- DyAgSe2 (I41md): HSE06 (remark: 4f moments left out) total magnetic moment per atom 0.00 μB per atom
- SbAsSe3 (Pnma): r2SCAN+rVV10 total magnetic moment per atom 0.00 μB per atom
- Co2SbP (Pmmn): r2SCAN total magnetic moment per atom 0.00 μB per atom
- Co2Pt (P-3m1), -1% biaxial strain in the (0001) plane: r2SCAN total magnetic moment per atom 1.35 μB per atom
- CaSi2B2O8 (Pnma): r2SCAN total magnetic moment per atom 0.00 μB per atom
- Cu2Fe2WS5 (P-1): r2SCAN+rVV10 total magnetic moment per atom 0.01 μB per atom
- UNpGa (P-1): r2SCAN total magnetic moment per atom 0.00 μB per atom
- molybdenum monoboride (MoB) (I4_1/amd): r2SCAN total magnetic moment per atom 0.00 μB per atom
- Pd8Ge2As (C2/m): r2SCAN total magnetic moment per atom 0.00 μB per atom
- Ru3Ge (C2/m): LDA total magnetic moment per atom 0.00 μB per atom
- nickel diselenide (NiSe2) (R-3m): r2SCAN+rVV10 (remark: the magnetic order is undecided) total magnetic moment per atom 0.05 μB per atom
- ZrWSi (Pnma): r2SCAN total magnetic moment per atom 0.00 μB per atom